Computed values

r2SCAN meta-GGA run on rubidium niobate (RbNbO3) (space group R-3, no. 148) finished: unit-cell volume (hexagonal axes, 30 atoms) = 488.4 Å³
SevenNet-0 (machine-learned potential) run on Sr2TiRuO6 (space group P4/mmm) finished: unit-cell volume = 123.9 Å³, number of formula units Z = 1
r2SCAN meta-GGA run on Al2N (space group Pc) finished: unit-cell volume = 604.3 Å³, number of atoms in the cell = 48
DFT (PBE) run on MgSnC2N4 (space group C2/m, no. 12) finished: unit-cell volume = 218.9 Å³, number of formula units Z = 2
N12 run on NbRh2 (space group P63/mmc, no. 194) finished: unit-cell volume (Z = 2) = 90.01 Å³
PET-MAD-S 1.6 (machine-learned potential) run on Cs2Y2CaMgSe6 (space group Amm2, no. 38) finished: unit-cell volume = 800.0 Å³, number of atoms in the cell = 24
r²SCAN+U run on KFe2F7 (space group Cmc21) finished: unit-cell volume = 586.4 Å³, number of atoms in the cell = 40, volume per atom = 14.66 Å³
r²SCAN+rVV10 run on SrBiO2Br (space group P4/mmm, no. 123) finished: unit-cell volume (Z = 2) = 206.2 Å³, volume per atom = 20.62 Å³
r2SCAN meta-GGA run on ScGe2TaO6 (space group Amm2, no. 38) finished: unit-cell volume (20 atoms) = 268.9 Å³
DFT (PBE) run on LaRu3C (space group Pm-3m, no. 221) finished: unit-cell volume = 75.45 Å³, number of atoms in the cell = 5
DFT (PBEsol) run on PtTl2F6 (space group P-3m1, no. 164) finished: unit-cell volume (9 atoms) = 144.8 Å³
r²SCAN+rVV10 run on In2HfSe3 (space group C2/m, no. 12) finished: unit-cell volume = 633.8 Å³, number of formula units Z = 4, volume per atom = 26.41 Å³
MACE-MPA-0 (machine-learned potential) run on Zr5Al2C3 (space group R-3m, no. 166) finished: unit-cell volume (hexagonal axes, Z = 3) = 494.5 Å³, volume per atom = 16.48 Å³
SevenNet-0 (machine-learned potential) run on La2Fe2O3S2 (space group I4/mmm, no. 139) finished: unit-cell volume (18 atoms) = 302.4 Å³, volume per atom = 16.80 Å³
r2SCAN meta-GGA run on Co2Ni2Cu (space group I4/mmm, no. 139) finished: unit-cell volume = 107.7 Å³, number of formula units Z = 2
HISS run on HfPdCdAl (space group F-43m, no. 216) finished: unit-cell volume (16 atoms) = 282.1 Å³
r²SCAN+rVV10 run on cadmium germanium nitride (CdGeN2) (space group Pna21, no. 33) finished: unit-cell volume (16 atoms) = 208.2 Å³
DFT (PBEsol) run on aluminum antimonate (AlSbO4) (space group C2/m, no. 12) finished: unit-cell volume = 285.7 Å³, number of atoms in the cell = 24
DFT (PBEsol) run on HfZrTaN3 (space group P3m1, no. 156) finished: unit-cell volume (6 atoms) = 67.02 Å³
r2SCAN meta-GGA run on Y2NbVO8 (space group I-4, no. 82) finished: unit-cell volume = 291.5 Å³, number of formula units Z = 2
MACE-MPA-0 (machine-learned potential) run on PtNiGeSi (space group Pmn21, no. 31) finished: unit-cell volume = 116.3 Å³, number of formula units Z = 2
optB86b-vdW run on TlAgSe (space group P21/m, no. 11) finished: unit-cell volume = 156.8 Å³, number of formula units Z = 2
r2SCAN meta-GGA run on Y3Mg2Pd3 (space group P63/mcm, no. 193) finished: unit-cell volume (Z = 2) = 348.6 Å³
HSE06 hybrid DFT run on Mn2FeCoC4 (space group I-4, no. 82) (remark: doubtful) finished: unit-cell volume = 164.8 Å³, number of atoms in the cell = 16
BLYP run on AgTlGeH6 (space group P312, no. 149) finished: unit-cell volume = 130.6 Å³, number of formula units Z = 1
MACE-MPA-0+D3(BJ) (machine-learned potential) run on AgInSnTe4 (space group I-4, no. 82) finished: unit-cell volume (14 atoms) = 467.9 Å³, volume per atom = 33.42 Å³
r²SCAN+SOC run on ordered PbGe1.5Si1.5 (space group Pm, no. 6) finished: unit-cell volume = 203.2 Å³, number of atoms in the cell = 8
r²SCAN+rVV10 run on Ba2GaGeP (space group P21/m) finished: unit-cell volume = 320.2 Å³, number of formula units Z = 2, volume per atom = 32.02 Å³
r2SCAN meta-GGA run on ordered YTe0.5Se0.5 (space group R3m, no. 160) finished: unit-cell volume (hexagonal axes) = 323.5 Å³, number of atoms in the cell = 12, volume per atom = 26.96 Å³
LAK run on C15 NbCr2 (space group Fd-3m) finished: unit-cell volume (Z = 8) = 344.6 Å³, volume per atom = 14.36 Å³
r2SCAN meta-GGA run on ThHf2Fe9 (space group R3m, no. 160) finished: unit-cell volume (hexagonal axes) = 531.7 Å³, number of atoms in the cell = 36, volume per atom = 14.77 Å³
RPBE run on Cs2SnP2Se6 (space group P21/c, no. 14) (remark: it relaxed far from the starting structure) finished: unit-cell volume (Z = 4) = 1811 Å³